DFT results

With r²SCAN+rVV10, we obtain for Im-3m K(100) on Aem2 Bi2TeO5(100) a shortest distance across of 2.63 Å and an interface dipole of -0.65 eV.
With LAK, we obtain for TaAlF5 (space group Immm, orthorhombic) (remark: doubtful: it includes the strain energy of another functional's geometry) an energy of formation of -2.8 eV/atom.
With DFT (PBEsol), we obtain for Mg3Ir2RhAl3 (space group P-62m, hexagonal) a density of states within about 0.2 eV of the Fermi level of 0.387 states/eV per atom, a shear modulus (Hill average) of 59.46 GPa, a Young's modulus (Hill average) of 155.2 GPa, an elastic constant C11 of 232.7 GPa, an elastic constant C12 of 113.0 GPa and an elastic constant C13 of 85.34 GPa.
Calculations on GeSi2S6 (space group C2/c, monoclinic) (at 300 K) with DFT (r2SCAN) yield a lattice thermal conductivity (a) of 3.4 W/(m K), a lattice thermal conductivity (b) of 2.9 W/(m K) and a lattice thermal conductivity (c) of 2.8 W/(m K).
With DFT (r2SCAN), we obtain for lanthanum vanadate (space group P2_1/c, monoclinic) an elastic constant (C11) of 223 GPa, an elastic constant (C12) of 58.1 GPa, an elastic constant (C13) of 62.7 GPa, an elastic constant (C22) of 190 GPa, an elastic constant (C23) of 68.7 GPa and an elastic constant (C33) of 162 GPa.
With r²SCAN+rVV10 shifted to the HSE06 gap, we obtain for CsK2PuI6 (space group R3, rhombohedral) a refractive index at 589 nm (across c) of 1.75 and a refractive index at 589 nm (along c) of 1.77.
Calculations on Ni3Zn (space group I4/mmm, tetragonal) with BEEF-vdW yield a density of states within about 0.2 eV of the Fermi level of 0.901 states/eV per atom, a spin polarisation near the Fermi level of -52.98 % and a largest spin moment on one atom of 0.361 μB.
Calculations on Mg4Rh7Ge6 (space group Im-3m) with DFT (r2SCAN) yield a unscreened plasma energy of free electrons of 3.47 eV, a lowest plasmon of 18.17 eV, a sunlight absorbed by an opaque piece of 45 %, a daylight through a 10 nm film of 22 % and a mean interband ε2 from 800 to 2500 nm of 29.
With DFT (r2SCAN), we obtain for NbCoSi (space group Pnma) a phonon-limited resistivity at 300 K of 47 μΩ cm.
Measurements on Cu2O (Pn-3m) find a surface electron affinity of 3.1 eV (approximate value). Calculations on the (110) surface plane of cuprite (cuprous oxide) (terminated by half a plane of Cu, with CuO beneath, from the bulk band edges) with DFT (r2SCAN) yield a surface electron affinity of 3.8 eV.
Calculations on the (011) surface plane of RbCaPS4 (space group P2_1/m, monoclinic) with DFT (r2SCAN) yield a surface energy of 0.2 J/m2.
With r²SCAN + spin-orbit coupling, we obtain for CdB12H12 (space group Cc, monoclinic) a valence spin splitting of 0.00 meV and a conduction spin splitting of 0.00 meV.